PaMnRbO5 in Cc / r2SCAN+U / E_above_hull: 203 meV per atom / density: 5.49 g cm⁻³ / formation enthalpy with spin-orbit coupling: -2.665 eV per atom
VBeRbO4 in Pna21 / r2SCAN meta-GGA / E_above_hull: 8 meV per atom / cohesive energy: 5.61 eV per atom / density: 3.35 g cm⁻³
NaNiF3 in Pnma / r2SCAN+U / E_above_hull: 0.0 meV per atom / density: 4.08 g cm⁻³
MnCu2AsO6 in P1 / r2SCAN+U / E_above_hull: 100 meV per atom / density: 5.92 g cm⁻³
FeAcSbO6 in P-31c / r2SCAN+U / E_above_hull: 37 meV per atom / density: 6.56 g cm⁻³ / formation enthalpy with spin-orbit coupling: -2.226 eV per atom
OsTlBr6 in C2/c / r2SCAN+rVV10 / E_above_hull: 0.0 meV per atom / cohesive energy: 2.91 eV per atom / density: 5.97 g cm⁻³ / formation enthalpy with spin-orbit coupling: -0.414 eV per atom
PbCa2 in Pnma / r2SCAN meta-GGA / E_above_hull: 0.0 meV per atom / cohesive energy: 3.05 eV per atom / density: 4.88 g cm⁻³ / formation enthalpy with spin-orbit coupling: -0.733 eV per atom [expt.: formation enthalpy = -215.48 kJ/mol, or -0.74442 eV/atom (298 K)]
LaLiTe2 in Pmmn / r2SCAN+rVV10 / E_above_hull: 24 meV per atom / cohesive energy: 4.31 eV per atom / density: 5.38 g cm⁻³ / formation enthalpy with spin-orbit coupling: -1.590 eV per atom
MgK2I4 in P21/m / r2SCAN+rVV10 / E_above_hull: 22 meV per atom / cohesive energy: 2.82 eV per atom / density: 3.49 g cm⁻³ / formation enthalpy with spin-orbit coupling: -1.453 eV per atom
AuCu2Tl2Br6 in P-1 / r2SCAN+rVV10 / E_above_hull: 76 meV per atom / cohesive energy: 2.84 eV per atom / density: 6.74 g cm⁻³ / formation enthalpy with spin-orbit coupling: -0.466 eV per atom
ThBeAcN3 in P21/m / r2SCAN meta-GGA / E_above_hull: 17 meV per atom / cohesive energy: 6.07 eV per atom / density: 8.80 g cm⁻³ / formation enthalpy with spin-orbit coupling: -1.468 eV per atom
Dy2Na3SbTe6 in C2/m / r2SCAN+rVV10 (remark: 4f levels left out) / E_above_hull: 4 meV per atom / density: 5.71 g cm⁻³ / formation enthalpy with spin-orbit coupling: -1.204 eV per atom